Simulation summary

r²SCAN+U run on orthorhombic CrVO4 in Cmcm, #63 finished: cell volume = 276.2 Å³, number of atoms in the cell = 24, volume per atom = 11.51 Å³